First-principles data

Task: estimate the DFT-r2SCAN result for the Rh-Zn-Tl-Sn compound Rh<sub>4</sub>Zn<sub>2</sub>TlSn in P4/mmm.
Answer: unit cell volume 121.5 Å³ and number of formula units Z 1

Task: estimate the DFT-PBEsol result for the lanthanum scandium selenide LaScSe<sub>3</sub> in Pnma.
Answer: cell volume V 497.0 Å³ and number of atoms in the cell 20

Q: What does WC give for Ba2SnTiO6 in P4/mmm?
A: The volume of the unit cell is 133.7 Å³ and the number of atoms in the cell is 10.

Q: What does SCAN give for rhombohedral BiI<sub>3</sub>?
A: The volume of the unit cell (hexagonal axes) is 1088 Å³ and the number of atoms in the cell is 24.

Task: estimate the DFT-r2SCAN result for Cr2MnC2 in Cmcm.
Answer: volume of the unit cell 181.8 Å³, number of atoms in the cell 20 and volume per atom 9.090 Å³

Q: What does r²SCAN+SOC give for Ti2TaMo2 in R-3m?
A: The unit-cell volume (hexagonal axes) is 246.0 Å³, the number of formula units Z is 3 and the volume per atom is 16.40 Å³.

Q: What does PET-OMat-S (machine-learned potential) give for the Hf-Zr-W-Ag compound Hf<sub>3</sub>ZrW<sub>4</sub>Ag<sub>4</sub> in I4mm?
A: The unit cell volume is 437.2 Å³ and the number of formula units Z is 2.

Task: estimate the r²SCAN+D4 result for AsSe<sub>2</sub> in C2/m.
Answer: unit-cell volume (12 atoms) 289.0 Å³

Q: What does PET-OMat-S (machine-learned potential) give for Ti<sub>4</sub>AlGeC<sub>2</sub> in P-6m2?
A: The volume of the unit cell is 109.8 Å³ and the number of formula units Z is 1.

Q: What does DFT-PBE give for Ba<sub>2</sub>GeSe<sub>4</sub> in P2<sub>1</sub>/m?
A: The unit-cell volume (14 atoms) is 450.4 Å³.

Q: What does DFT-HSE06 give for Rb<sub>2</sub>TiBr<sub>4</sub>I<sub>2</sub> in C2/m?
A: The unit-cell volume (Z = 2) is 671.4 Å³.

Q: What does DFT-HSE06 give for the indium gallium aluminum antimonide In<sub>2</sub>Ga<sub>2</sub>AlSb<sub>5</sub> in I-4m2?
A: The cell volume is 627.5 Å³ and the number of formula units Z is 2.

Task: estimate the PBE+U result for K<sub>2</sub>Fe<sub>3</sub>Ge<sub>5</sub>O<sub>14</sub> in P-1.
Answer: cell volume (24 atoms) 333.8 Å³

Task: estimate the PET-OMAD-S (machine-learned potential) result for wurtzite InP in P6<sub>3</sub>mc.
Answer: volume of the conventional unit cell 101.7 Å³ and number of formula units Z 2

Q: What does DFT-r2SCAN give for the Y-Sc-Cu compound Y<sub>2</sub>ScCu<sub>3</sub> in P4/mmm?
A: The unit cell volume (6 atoms) is 116.7 Å³.

Q: What does r²SCAN-L give for SiSn in P-6m2?
A: The unit cell volume is 108.4 Å³, the number of atoms in the cell is 4 and the volume per atom is 27.11 Å³.

Task: estimate the DFT-r2SCAN result for the calcium scandium nickel arsenide Ca<sub>2</sub>ScNi<sub>3</sub>As<sub>4</sub> in P-4m2.
Answer: cell volume (Z = 1) 177.4 Å³

Q: What does r²SCAN+D3(BJ) give for the Ag-Bi-Sn compound Ag<sub>12</sub>Bi<sub>3</sub>Sn in P4/mmm?
A: The cell volume is 312.3 Å³, the number of formula units Z is 1 and the volume per atom is 19.52 Å³.

Task: estimate the r²SCAN+D3(BJ) result for SiO2 in C2221.
Answer: unit-cell volume 344.6 Å³ and number of atoms in the cell 24

Task: estimate the PET-OMAD-S (machine-learned potential) result for the scandium cobalt silicide Sc<sub>3</sub>Co<sub>2</sub>Si<sub>3</sub> in Cmcm.
Answer: volume of the conventional unit cell (32 atoms) 484.7 Å³

Task: estimate the DFT-r2SCAN result for PbSiTeO<sub>6</sub> in P-6c2.
Answer: unit cell volume 235.2 Å³ and number of atoms in the cell 18

Q: What does HSE12s+SOC give for the Zn-Mg compound ZnMg<sub>2</sub> in I4/mcm?
A: The volume of the conventional unit cell (Z = 4) is 243.3 Å³.

Q: What does DFT-r2SCAN give for SrGePN<sub>3</sub> in Cmc2<sub>1</sub>?
A: The cell volume V is 362.2 Å³, the number of formula units Z is 4 and the volume per atom is 15.09 Å³.

Q: What does N12 give for the aluminum nitride AlN in P6<sub>3</sub>/mmc?
A: The unit cell volume is 32.76 Å³, the number of atoms in the cell is 4 and the volume per atom is 8.190 Å³.